DFT results

[PET-OMat-S (machine-learned potential)] Nb3Ni2Si3Ge (Cm) (remark: without LO-TO splitting): top optical phonon = 494 cm-1
[r2SCAN] Au2 Ga2 Sc1 Sr1 (P-3m1): shear modulus = 39.3 GPa, Young's modulus = 100 GPa, Poisson ratio = 0.28, density = 8.52 g/cm³, hydrostatic bulk modulus = 71.0 GPa, universal anisotropy index = 0.79
[PET-OMAD-S (machine-learned potential)] Ca1 Ge1 P1 Rh2 (I4mm) (remark: without LO-TO splitting): top optical phonon = 366 cm-1
[r2SCAN] PuGaSb2 (C2221): bulk modulus = 62 GPa
[r2SCAN] Au4 Ca1 Zn9 (I4/mcm): permittivity at 633 nm (ε1) = -10, permittivity at 633 nm (ε2) = 19
[r²SCAN+U] ferrous carbonate (FeCO3) (C2/c): mean spins with what they induce (Fe) = 4 μB
[r²SCAN+rVV10] Ba2 Ge1 Se4 (Ama2), at T = 300 K: cubic forces at classical thermal displacements percent of harmonic = 21, four phonon percent of heat carrying phonons scattering = 13, tunnelling percent of conductivity = 24
[r²SCAN+rVV10 with HSE06 band edges] C8H14ClGaN6S2 (P-1), Cl monovacancy: zero phonon line (hole capture at charge 0) = 1.23 eV, relaxation energy (hole capture at charge 0) = 0.30 eV, mean phonon energy (hole capture at charge 0) = 119 meV, classical barrier to nonradiative capture (hole capture at charge 0) = 0.71 eV, emission peak if radiative (hole capture at charge 0) = 0.93 eV, emission width at 300 K (hole capture at charge 0) = 0.45 eV